Computed values

With r2SCAN, we obtain for Cu$_{2}$PdMg$_{3}$Y$_{3}$ in No. 189 a plasma energy of 3.7 eV, a root mean square Fermi speed of 0.35 ×10⁶ m/s, a states of both spins at Fermi level of 0.92 per eV per atom, an electron phonon coupling lambda of 0.55, a transport electron phonon coupling of 0.55 and a phonon energy below which half of the transport coupling lies of 12 meV.

Calculations on InAu$_{2}$Pd$_{5}$ in No. 139 with PBEsol+SOC yield a plasma energy of 3.8 eV, a root mean square Fermi speed of 0.41 ×10⁶ m/s, a states of both spins at Fermi level of 0.50 per eV per atom, an electron phonon coupling lambda of 0.14, a transport electron phonon coupling of 0.12 and a phonon energy below which half of the transport coupling lies of 13 meV.

Calculations on Nb$_{4}$BaO$_{6}$ in No. 123 with r2SCAN yield a plasma energy of 3.3 eV, a root mean square Fermi speed of 0.52 ×10⁶ m/s, a coupling weighted logarithmic mean phonon energy of 30 meV, a coupling weighted root mean square phonon energy of 37 meV, a lambda times mean square phonon energy of 350 meV² and a phonon energy below which half of lambda lies of 29 meV.

With r2SCAN, we obtain for HoTe3 in Cmcm a plasma energy (a) of 7.2 eV, a plasma energy (b) of 0.41 eV and a plasma energy (c) of 7.4 eV.

Calculations on In$_{3}$AuCa$_{3}$Ge$_{2}$ in No. 189 with r2SCAN yield a plasma energy of 2.9 eV, a root mean square Fermi speed of 0.65 ×10⁶ m/s, a coupling weighted logarithmic mean phonon energy of 13 meV, a coupling weighted root mean square phonon energy of 16 meV, a lambda times mean square phonon energy of 41 meV² and a phonon energy below which half of lambda lies of 13 meV.

Calculations on Mn5Si3-type Y$_{5}$Si$_{3}$ with r2SCAN yield a plasma energy of 1.7 eV, a root mean square Fermi speed of 0.23 ×10⁶ m/s, a coupling weighted logarithmic mean phonon energy of 13 meV, a coupling weighted root mean square phonon energy of 19 meV, a lambda times mean square phonon energy of 110 meV² and a phonon energy below which half of lambda lies of 14 meV.

Calculations on GaNi$_{2}$Sc$_{3}$ in No. 123 with r2SCAN yield a plasma energy of 5.0 eV, a root mean square Fermi speed of 0.51 ×10⁶ m/s, a states of both spins at Fermi level of 0.60 per eV per atom, an electron phonon coupling lambda of 0.42, a transport electron phonon coupling of 0.49 and a phonon energy below which half of the transport coupling lies of 10 meV.

Calculations on V$_{7}$Ge in No. 200 with r2SCAN yield a plasma energy of 2.8 eV, a root mean square Fermi speed of 0.20 ×10⁶ m/s, a coupling weighted logarithmic mean phonon energy of 24 meV, a coupling weighted root mean square phonon energy of 27 meV, a lambda times mean square phonon energy of 480 meV² and a phonon energy below which half of lambda lies of 26 meV.